Simulation summary

We ran GGA-PBEsol on HfNb3C4 [Cmmm] and found that its unit cell volume is 180.5 Å³ and its number of formula units Z is 2.

We ran HISS on tetragonal Pb₂TiNbO₆ [P4/mmm, No. 123] and found that its conventional cell volume (Z = 1) is 125.3 Å³ and its volume per atom is 12.53 Å³.